Computed values

[r2SCAN with HSE06 band edges] AgAuO2 (P21/c), Cd on Ag's site (remark: further charges may be stable): donor level (+1/0) above E_v = 1.73 eV, donor level (+1/0) below E_c = 0.08 eV
[DFT-HSE06] Au3SnP7 (gold tin phosphide) (P21/m, No. 11), Au vacancy, on the 2e position, fractional coordinates 0.07, 0.25, 0.32: acceptor level (0/-1) above E_v = 0.02 eV, acceptor level (0/-1) below E_c = 0.46 eV
[r2SCAN with HSE06 band edges] YAlF6 (yttrium aluminum fluoride) (Fm-3m, No. 225), F vacancy: donor level (+1/0) above E_v = 7.08 eV, donor level (+1/0) below E_c = 2.48 eV, acceptor level (0/-1) above E_v = 8.26 eV, acceptor level (0/-1) below E_c = 1.31 eV
[r2SCAN with HSE06 band edges] Li4TaNb3O12 (R3), W on Nb's site, site 3a at 0 0 0.11 (remark: further charges may be stable): donor level (+1/0) above E_v = 4.25 eV, donor level (+1/0) below E_c = 0.79 eV
[r2SCAN+rVV10 with HSE06 band edges] C7H14N2O4 (P-1, No. 2), H vacancy, Wyck. 2i, x/a = -0.01, y/b = 0.18, z/c = 0.97: donor level (+1/0) above E_v = 1.25 eV, donor level (+1/0) below E_c = 4.74 eV, acceptor level (0/-1) above E_v = 2.41 eV, acceptor level (0/-1) below E_c = 3.58 eV
[DFT-HSE06] a-SiNO (atomic ratio Si:N:O = 36.4:18.2:45.5), Ag interstitial, site average (remark: this method failed its lab check in oxides; a learned potential made the glass; HSE06 spreads holes too much in silica; often metastable; the carrier often lies away from the defect): double donor level (+2/+1) above E_v = -0.47 eV, double donor level (+2/+1) below E_c = 5.93 eV
[DD-RSH-CAM] Ag2MgSnS4 (I-4), S vacancy (remark: further charges may be stable): double donor level (+2/+1) above E_v = 0.83 eV, double donor level (+2/+1) below E_c = 1.71 eV, donor level (+1/0) above E_v = 0.92 eV, donor level (+1/0) below E_c = 1.62 eV
[DFT-HSE06] amorphous La2O3, interstitial Pt, mean over sites (remark: this method failed its lab check; a learned potential made the glass): transition level (+4/+3) above E_v = 0.99 eV, transition level (+4/+3) below E_c = 3.77 eV, triple donor level (+3/+2) above E_v = 0.96 eV, triple donor level (+3/+2) below E_c = 3.81 eV, double donor level (+2/+1) above E_v = 2.71 eV, double donor level (+2/+1) below E_c = 2.06 eV
[DFT-r2SCAN] HfZrO4 (Pc), La on Hf's site next to Sc on Hf's site, an ordered alloy (remark: the host may rearrange around La_Hf–Sc_Hf(+2); the host may rearrange around La_Hf–Sc_Hf(+1)): double donor level (+2/+1) above E_v = -0.16 eV
[r2SCAN with HSE06 band edges] Ba3Hf2O7 (barium hafnium oxide) (I4/mmm, No. 139), F incorporated on the O sublattice, on the 4e position, fractional coordinates 0, 0, 0.31: donor level (+1/0) above E_v = 5.18 eV, donor level (+1/0) below E_c = 0.01 eV
[DFT-HSE06] diamond cubic elemental silicon, substitutional Bi atom paired with a substitutional P atom: double donor level (+2/+1) above E_v = 0.59 eV, double donor level (+2/+1) below E_c = 0.55 eV, donor level (+1/0) above E_v = 0.63 eV, donor level (+1/0) below E_c = 0.51 eV
[r2SCAN with HSE06 band edges] osmium sesquisilicide (Os2Si3) (Pbcn, No. 60), Os vacancy, Wyckoff position 4c at (0, 0.04, 0.25) (remark: further charges may be stable): transition level (+2/0) above E_v = 0.94 eV, transition level (+2/0) below E_c = 0.48 eV, transition level (0/-2) above E_v = 1.03 eV, transition level (0/-2) below E_c = 0.39 eV
[r2SCAN with HSE06 band edges] chalcopyrite zinc germanium diphosphide (I-42d, No. 122), Ge vacancy (remark: further charges may be stable): double donor level (+2/+1) above E_v = 0.23 eV, double donor level (+2/+1) below E_c = 1.66 eV, donor level (+1/0) above E_v = 0.34 eV, donor level (+1/0) below E_c = 1.55 eV, transition level (0/-3) above E_v = 1.66 eV, transition level (0/-3) below E_c = 0.23 eV
[r2SCAN with HSE06 band edges] double perovskite Sr2CaMoO6, Co incorporated on the Mo sublattice: triple acceptor level (-2/-3) above E_v = 3.21 eV, triple acceptor level (-2/-3) below E_c = 0.57 eV
[DD-RSH-CAM] C8H8O2 (P21/c), F on O's site, site 4e at 0.11 0.05 0.87 (remark: further charges may be stable): transition level (+1/-1) above E_v = 2.95 eV, transition level (+1/-1) below E_c = 2.49 eV
[DD-RSH-CAM] Ca2MgAs2 (calcium magnesium arsenide) (Cmc21, No. 36), As vacancy, 4a site at (0, 0.18, 0.75): double donor level (+2/+1) above E_v = 0.45 eV, double donor level (+2/+1) below E_c = 1.64 eV, donor level (+1/0) above E_v = 1.89 eV, donor level (+1/0) below E_c = 0.20 eV